First-principles data

Task: estimate the LDA result for monoclinic HfO14Si2Y4Zr in Cm, #8.
Answer: unit cell volume (44 atoms) 613.7 Å³

Q: What does PBEsol give for monoclinic CSi3Sn2 in Cm, #8?
A: The cell volume V is 241.4 Å³ and the number of atoms in the cell is 12.

Task: estimate the vdW-DF-cx result for Pb2SbTaO6 in Pmm2.
Answer: unit-cell volume (10 atoms) 161.3 Å³

Task: estimate the PBEsol result for tetragonal Cd4MgSe5 in I-4m2, #119.
Answer: cell volume V 556.1 Å³, number of atoms in the cell 20 and volume per atom 27.81 Å³

Q: What does HSE06 give for cubic In2O7V2 in Fd-3m, #227?
A: The volume of the conventional unit cell is 943.4 Å³ and the number of atoms in the cell is 88.

Q: What does LDA give for HfNb2N3 in P-6m2?
A: The unit-cell volume (Z = 2) is 126.3 Å³.

Q: What does PBEsol give for PbSb2O6-type CaO6Sb2?
A: The unit cell volume is 120.9 Å³ and the number of atoms in the cell is 9.

Task: estimate the PBEsol result for tetragonal Hf2NiTi in P4/mmm, #123.
Answer: volume of the unit cell 68.56 Å³ and number of formula units Z 1

Q: What does r2SCAN give for BaAl2O4 in P6322?
A: The cell volume V is 208.6 Å³, the number of formula units Z is 2 and the volume per atom is 14.90 Å³.

Task: estimate the r2SCAN result for monoclinic CaCu6Ge2 in C2/m, #12.
Answer: volume of the unit cell (18 atoms) 280.3 Å³

Q: What does PBEsol give for CsHSO4 in P21/c?
A: The unit cell volume (28 atoms) is 454.7 Å³.

Q: What does r2SCAN give for NaCu2CmF8 in I422?
A: The unit cell volume (24 atoms) is 308.6 Å³ and the volume per atom is 12.86 Å³.

Task: estimate the r2SCAN result for Sr5O4 in I4/m.
Answer: volume of the conventional unit cell (Z = 2) 362.9 Å³ and volume per atom 20.16 Å³

Q: What does PBEsol give for MnAu5 in P-62m?
A: The volume of the unit cell is 99.63 Å³ and the number of formula units Z is 1.

Task: estimate the LAK result for full-Heusler Co2FeSi.
Answer: unit cell volume (Z = 4) 183.2 Å³

Q: What does r²SCAN+D3 give for chalcopyrite CdGeAs2 in I-42d?
A: The conventional cell volume is 397.6 Å³ and the number of formula units Z is 4.

Q: What does r²SCAN+rVV10 give for orthorhombic CsNiTe3U in Cmcm, #63?
A: The cell volume (24 atoms) is 816.2 Å³.

Task: estimate the PBE+U result for orthorhombic F7Fe2K2Na in Ccce, #68.
Answer: volume of the conventional unit cell (48 atoms) 733.4 Å³ and volume per atom 15.28 Å³

Task: estimate the r2SCAN result for hexagonal Ge3Ni5 in P-62m, #189.
Answer: unit cell volume 196.3 Å³ and number of atoms in the cell 16

Q: What does PBEsol give for CdZn5S4Te2 in Cm?
A: The unit-cell volume is 547.7 Å³, the number of formula units Z is 2 and the volume per atom is 22.82 Å³.

Q: What does PET-OMat-S (machine-learned potential) give for cubic CdLaLiSc in F-43m, #216?
A: The cell volume V (16 atoms) is 417.6 Å³.

Q: What does optB88-vdW give for rhombohedral Ca3NP in R-3, #148?
A: The cell volume V (hexagonal axes) is 677.4 Å³ and the number of atoms in the cell is 30.

Task: estimate the MACE-MPA-0 (machine-learned potential) result for monoclinic O2S2SnSr2 in C2/m, #12.
Answer: cell volume (Z = 2) 281.8 Å³ and volume per atom 20.13 Å³

Q: What does r2SCAN give for Ti2TeSe in P-6m2?
A: The unit-cell volume is 76.80 Å³ and the number of formula units Z is 1.

Q: What does r2SCAN give for orthorhombic GdLiO2 in Pnma, #62?
A: The conventional cell volume (16 atoms) is 206.7 Å³ and the volume per atom is 12.92 Å³.

Q: What does PBEsol give for rutile NbO2?
A: The unit-cell volume is 69.93 Å³ and the number of formula units Z is 2.

Q: What does r2SCAN give for tetragonal Ba3Fe2O5Sc2Si2 in I4/mmm, #139?
A: The volume of the conventional unit cell is 489.2 Å³ and the number of atoms in the cell is 28.

Task: estimate the PBE result for rock-salt CTi in Fm-3m, #225.
Answer: volume of the unit cell (Z = 4) 81.34 Å³

Task: estimate the r2SCAN result for trigonal Ga4K2Na6Ni3 in P-3m1, #164.
Answer: unit-cell volume (Z = 2) 912.6 Å³

Task: estimate the MACE-MPA-0 (machine-learned potential) result for monoclinic B3V2Zr2 in C2/m, #12.
Answer: unit cell volume 192.8 Å³ and number of formula units Z 2

Q: What does r²SCAN+U+rVV10 give for triclinic CoLi5Mn2Ni2O10 in P1, #1?
A: The unit-cell volume (20 atoms) is 167.6 Å³.

Q: What does r²SCAN+SOC give for tetragonal GeNbZr in P4/nmm, #129?
A: The unit cell volume (Z = 2) is 112.2 Å³ and the volume per atom is 18.71 Å³.